K₂BiScTe₄ (P2/m) by r2SCAN shifted to the HSE06 gap + SOC => refractive index in the long-wavelength limit 3.10, electronic contribution to the dielectric constant 9.61, n at 589 nm 4.03, long-wavelength refractive-index anisotropy 0.533, optical anisotropy Δn (589 nm) 1.633, photon energy at which the direct absorption coefficient reaches 1 μm⁻¹ 1.50 eV
Ba₂GeS₃F₂ (Pnma) by r2SCAN shifted to the HSE06 gap => refractive index in the long-wavelength limit 2.04, electronic contribution to the dielectric constant 4.15, n at 589 nm 2.10, long-wavelength refractive-index anisotropy 0.094, optical anisotropy Δn (589 nm) 0.105, V-number 22